Calculated properties

When Sc2Cd3SiO8 (Cm) is calculated with PBE, the unit cell volume is 369.7 Å³, the number of formula units Z is 2 and the volume per atom is 13.20 Å³.